First-principles data

[r²SCAN+rVV10] a-SiNH (atomic ratio Si:N:H = 41.5:53.5:5, density 2.8 g/cm³) (remark: a learned potential made the glass): high-frequency dielectric constant = 4.32, static dielectric constant = 8.90
[r²SCAN+rVV10] amorphous Sn58Zn42 oxide (remark: a learned potential made the glass): high-frequency dielectric constant = 4.33, static dielectric constant = 16.0
[r²SCAN+rVV10] a-Hf0.73Lu0.16Al0.11Ox (remark: a learned potential made the glass): high-frequency dielectric constant = 4.15, static dielectric constant = 17.9
[r²SCAN+rVV10] a-Se0.41Ge0.23Sb0.18Te0.18 (remark: a learned potential made the glass): high-frequency dielectric constant = 11.9, static dielectric constant = 26.0
[r²SCAN+rVV10] amorphous hafnium silicon oxynitride (Hf0.75Si0.25O0.8N0.8) (remark: a learned potential made the glass): high-frequency dielectric constant = 5.25, static dielectric constant = 21.7
[r²SCAN+rVV10] amorphous hafnium aluminum oxynitride (Hf0.55Al0.45O0.71N0.71) (remark: a learned potential made the glass): high-frequency dielectric constant = 5.02, static dielectric constant = 18.5
[r²SCAN+rVV10] a-Al0.69Zr0.16Ti0.1Hf0.05Ox (remark: a learned potential made the glass): high-frequency dielectric constant = 3.53, static dielectric constant = 13.2
[r²SCAN+rVV10] a-Al0.33Si0.31Hf0.24Mg0.12Ox (remark: a learned potential made the glass): high-frequency dielectric constant = 3.00, static dielectric constant = 9.76